Computed values

La4SnSbSe2 (P2/m)
functional: r2SCAN+rVV10
average Bader volume of La: 24.3 Å³
average Bader volume of Sn: 43.1 Å³
average Bader volume of Sb: 43.0 Å³
average Bader volume of Se: 35.3 Å³

orthorhombic ordered BaSe0.2S0.8 (Immm, orthorhombic)
functional: r2SCAN+rVV10 and r2SCAN
Fröhlich polaron coupling constant for holes: 3.01
Eb (hole polaron): 93 meV
average LO phonon energy: 30 meV

hexagonal PbAl2GaLa2 (P-6m2, hexagonal), on the lattice of La2GaAl2Ge
functional: DFT (r2SCAN)
mean distance to the closest neighbouring atom: 2.757 Å
average Pb-site bond length (3 nearest neighbors): 2.492 Å

Sc6GeC2S3 (C2/m)
functional: DFT (r2SCAN)
real dielectric function ε1(633 nm): 8.5
imaginary dielectric function ε2(633 nm): 10

orthorhombic Au2O3 (Fdd2, orthorhombic), Cl substituting for O, site 8a at 0 0 0.06
functional: DD-RSH-CAM
(+1/0) charge transition level above the VBM: 2.07 eV
(+1/0) charge transition level below the CBM: 1.01 eV
(0/−1) charge transition level above the VBM: 2.36 eV
(0/−1) charge transition level below the CBM: 0.72 eV

CrSO4·3H2O (Cc)
functional: r2SCAN+U
average electron effective mass: 15.00 m0

orthorhombic Ba2OSe (Pmn21, orthorhombic)
functional: hybrid DFT (HSE06)
computed VBM–CBM gap: 2.9 eV

RuSi2 (I4/mcm)
functional: hybrid DFT (HSE06)
V/N: 14 A^3/atom

orthorhombic Ga3Pt4Y2 (Cmce, orthorhombic), (021)-oriented surface
functional: DFT (r2SCAN)
specific surface energy: 1.3 J m⁻²

monoclinic B4C (Cm, monoclinic), positive charge carriers (holes)
functional: r2SCAN + spin-orbit coupling
Seebeck coefficient α for a doping density of 1e+18/cm³ at 300 K: 435 uV/K
Seebeck coefficient α for a doping density of 1e+19/cm³ at 300 K: 242 uV/K
Seebeck coefficient α for a doping density of 1e+20/cm³ at 300 K: 88 uV/K
Seebeck coefficient α for a doping density of 1e+21/cm³ at 300 K: 59 uV/K

CsRb4I5 (R-3m)
functional: r2SCAN+rVV10
bulk modulus K: 12 GPa

monoclinic Sn5SrTe6 (C2/m, monoclinic)
functional: r2SCAN + spin-orbit coupling
spin splitting of the valence band: 0.00 meV
valence-band spin-splitting coefficient α: 0.00 eV Å
spin-splitting energy ΔE (CB): 0.00 meV
CB spin-splitting coefficient α: 0.00 eV Å

rhombohedral Pt2RbS3 (R-3m, rhombohedral), O substituting for S
functional: r2SCAN with HSE06 band edges
unpaired electron number in the q = 0 state: 0.00
unpaired electron number in the q = -1 state: 1

hexagonal Zn3Au2Sr (P6/mmm, hexagonal)
functional: DFT (r2SCAN)
bulk modulus K: 81 GPa

tetragonal Ag2InAu (P4mm, tetragonal)
functional: DFT-LDA
remark: doubtful: it includes the strain energy of another functional's geometry
E_f: 0.0 eV per atom

tetragonal Pd3RhBa2Sb4 (P-4m2, tetragonal)
functional: DFT (r2SCAN)
EFG tensor eigenvalue Vzz for Ba: -0.69 ×10²¹ V/m²
EFG asymmetry parameter η at the Ba site: 0.76
magnitude of e²qQ/h at the Ba site: 3.91 MHz
maximum barium nuclear quadrupole resonance (NQR) frequency: 2.14 MHz
EFG tensor eigenvalue Vzz for Rh: 1.14 ×10²¹ V/m²
EFG asymmetry parameter η at the Rh site: 0.00

rhombohedral BiAgLi2Br6 (R3, rhombohedral), +1% biaxial strain in the (0001) plane
functional: DFT (r2SCAN)
V/N: 28 A^3/atom

I4/mcm Hf2Ge(211) on Fm-3m MgO(100)
functional: r2SCAN+rVV10
minimum distance across the interface d_min: 2.15 Å
interface dipole: 2.17 eV

monoclinic Bi2Mg2S4BrCl (Cm, monoclinic)
functional: hybrid DFT (HSE06)
computed VBM–CBM gap: 3.0 eV

TiO2(112) [I41/amd] with a Co(100) [Fm-3m] overlayer
functional: r2SCAN+rVV10 with HSE06 band edges
remark: this method failed a lab check: a barrier's change between two metals on one substrate
electron barrier height: 0.252 eV
hole barrier height: 3.34 eV

CuGe2P3 (Imm2)
functional: DFT (r2SCAN)
lowest optical-branch frequency at the BZ center (negative for an imaginary mode): 87.95 1/cm
Tr(κL)/3 at 300 K: 39.89 W/m·K
orientation-averaged phonon thermal conductivity at 300 K for isotopically pure material: 43.24 W/m·K
observed: CuGe2P3 (phase not stated): thermal conductivity 3.76 W/(m K) (300 K)

Cu(111)/YF3(010) stack
functional: r2SCAN+rVV10 with HSE06 band edges
electron barrier height: 3.97 eV

monoclinic Hg2Ge2AsP3 (C2, monoclinic), O substituting for As
functional: r2SCAN with HSE06 band edges
(+1/0) charge transition level above the VBM: 0.49 eV
(+1/0) charge transition level below the CBM: 0.00 eV

orthorhombic InSbSe3 (Pnma, orthorhombic)
functional: r2SCAN+rVV10 shifted to the HSE06 gap
refractive index at 589 nm for light polarized along a: 3.86
refractive index at 589 nm for light polarized along b: 4.38
refractive index n in the crystallographic c direction at λ = 589 nm: 4.16

C12H19NOZn (P-1)
functional: r2SCAN+rVV10 shifted to the HSE06 gap
n(0): 1.68
optical dielectric constant: 2.84
real refractive index (589 nm): 1.72
long-wavelength Δn: 0.173
optical birefringence at 589 nm: 0.195
Abbe number Vd: 30

rhombohedral NbY6Se12 (R-3, rhombohedral)
functional: DFT (r2SCAN)
density of states within about 0.4 eV of the Fermi energy: 0.492 states/eV per atom

cubic ordered In0.125Ga0.875As (F-43m, cubic), missing Ga atom, site 24g at 0.0 0.25 0.25
functional: hybrid DFT (HSE06)
(−2/−3) charge transition level above the VBM: 0.89 eV
(−2/−3) charge transition level below the CBM: 0.16 eV

orthorhombic ZnTlP3O9 (Pbcm, orthorhombic)
functional: DFT (r2SCAN)
me*[100]: 0.53 m0
me* along b: 1.3 m0
effective mass of electrons along the crystallographic c axis: 3.3 m0

tetragonal NbLaPO (P4/nmm, tetragonal)
functional: DFT (r2SCAN)
imaginary part of the interband dielectric function at 0.5 eV: 7.4
imaginary part of the interband dielectric function at 0.75 eV: 3.4
imaginary part of the interband dielectric function at 1 eV: 5.8
imaginary part of the interband dielectric function at 1.25 eV: 7.0
imaginary part of the interband dielectric function at 1.5 eV: 6.1
imaginary part of the interband dielectric function at 2 eV: 5.7

orthorhombic HgCd2SeTe2 (Imm2, orthorhombic)
functional: TASK
density of states within about 0.2 eV of the Fermi energy: 0.374 states/eV per atom

orthorhombic Zn4RuMg (Immm, orthorhombic)
functional: DFT (r2SCAN)
magnitude of e²qQ/h at the Ru site: 39.5 MHz
maximum ruthenium nuclear quadrupole resonance (NQR) frequency: 11.1 MHz
EFG tensor eigenvalue Vzz for Zn: 6.06 ×10²¹ V/m²
EFG asymmetry parameter η at the Zn site: 0.19
magnitude of e²qQ/h at the Zn site: 17.9 MHz
maximum zinc nuclear quadrupole resonance (NQR) frequency: 5.32 MHz

hexagonal Sn6Ta6Hf (P6/mmm, hexagonal)
functional: DFT (r2SCAN)
reflectance at a wavelength of 450 nm: 48 %
reflectance at a wavelength of 550 nm: 50 %
reflectance at a wavelength of 633 nm: 53 %
reflectance at a wavelength of 650 nm: 54 %